First-principles data

Task: estimate the PBEsol+DMFT result for LaScRhSi2 (I-4m2, tetragonal).
Answer: calculated electronic band gap 0.00 eV

Q: What does r²SCAN+rVV10 give for SmAlSF4 (P-1) (remark: 4f levels left out)?
A: The calculated electronic band gap is 3.32 eV.

Q: What does HSE06 give for In3O4 (Fd-3m, cubic)?
A: The calculated electronic band gap is 0.00 eV.

Task: estimate the DD-RSH-CAM with spin-orbit coupling result for stannite silver zinc tin sulfide.
Answer: calculated electronic band gap 1.76 eV

Q: What does r²SCAN give for SrY2Se4 (P2/c)?
A: The calculated electronic band gap is 2.17 eV.

Task: estimate the HSE06 result for MgLi2SiS4 (I-42m, tetragonal).
Answer: calculated electronic band gap 4.33 eV

Task: estimate the TPSS result for ScTiPd6 (P4/mmm) (-1% biaxial strain in the (001) plane).
Answer: calculated electronic band gap 0.00 eV

Task: estimate the HSE06 result for Li4Lu2O5 (Cmmm).
Answer: calculated electronic band gap 4.42 eV

Q: What does HSE06 give for K2NaCdCl5 (Cmc21, orthorhombic)?
A: The calculated electronic band gap is 5.09 eV.

Q: What does r²SCAN+U give for CsNiP3O9 (R3, rhombohedral)?
A: The calculated electronic band gap is 5.06 eV.

Task: estimate the HSE06 result for KNpI6 (C2/m, monoclinic).
Answer: calculated electronic band gap 0.38 eV

Q: What does HSE06 give for Tl3Al13S21 (Cm, monoclinic)?
A: The calculated electronic band gap is 4.07 eV.